At the MS-PBEl level, Mn3Ga [P63/mmc] shows a net moment of 5.44 μB per formula unit. According to r²SCAN+D4, BiAu3S3 [P-3m1] has a net moment of 0.00 μB per formula unit. At the DFT (r2SCAN) level, NaMo2O5 [C2/m] shows a net moment of 0.00 μB per formula unit. According to DFT-PBEsol, Fe4CoSi2 [R-3m] (remark: another spin order may be lower) has a net moment of 7.83 μB per formula unit. At the DFT (r2SCAN) level, CoTiN2 [C2/m] (remark: the magnetic order is undecided) shows a net moment of 0.00 μB per formula unit. According to HSE12, WCo4Rh4 [Cm] (remark: another spin order may be lower) has a net moment of 9.44 μB per formula unit. According to DFT (r2SCAN), GdIr3 [Pm-3m] (remark: other calculations of this phase find no net moment) has a net moment of 6.89 μB per formula unit. According to r²SCAN+rVV10, MgGeBr4 [R-3m] has a net moment of 0.00 μB per formula unit. At the DFT (LDA) level, CoNi3 [P63/mmc] shows a net moment of 3.54 μB per formula unit. According to optB86b-vdW, D023 MnPd3 (remark: not the ground state) has a net moment of 4.54 μB per formula unit. At the DFT (r2SCAN) level, MoSi15(CN2)8N16 [P1] (remark: the magnetic order is undecided) shows a net moment of 2.00 μB per formula unit. At the DFT (r2SCAN) level, MgSe2O5 [Pbcn] shows a net moment of 0.00 μB per formula unit.